Crystal & Symmetry & Theory & Result \\
\hline
LiZnNiF6 & P42nm & hybrid DFT (HSE06) & largest unsigned sphere-projected magnetic moment among nickel sites 0.85 μ_B \\
MgGa₂O₄ & #8 & DFT (r2SCAN) & electron effective mass at 22° from the normal to the bc plane 0.29 m0; electron effective mass along an axis tilted 13 degrees from [101̄] 0.30 m0; electron mass parallel to the b-axis 0.31 m0 \\